Simulation summary

Calculations on YInTeO6 (space group P-31c) with DFT-r2SCAN yield a conduction-band Fröhlich electron–phonon coupling constant of 1.83, a polaron binding energy E_pol (electron) of 121 meV, a m*_pol (electron) of 0.59 mₑ and an average energy of the polar longitudinal-optic modes of 65 meV.